{"compound": "TlScSe₂", "space_group": "R3̄m", "method": "PBEsol, harmonic", "ratio of the lowest phonon gap's upper edge to its lower (1 if there is no gap) by PBEsol": 1, "zero-point energy by PBEsol [meV per atom]": 22.5, "vibrational entropy at 298 K by PBEsol [J/(mol K)]": 172.8, "harmonic heat capacity at 298 K by PBEsol [J/(mol K)]": 96.4}
{"compound": "ordered Mg₀.₂₅Cd₀.₇₅Te", "space_group": "P4̄3m", "method": "PET-OMAD-S (machine-learned potential)", "mean linear thermal expansion coefficient at 300 K [10⁻⁶/K]": 5.626, "mean Grüneisen parameter at 300 K": 0.552, "heat capacity at constant pressure at 300 K [J/(mol K)]": 48.42, "entropy at 298.15 K [J/(mol K)]": 91.28}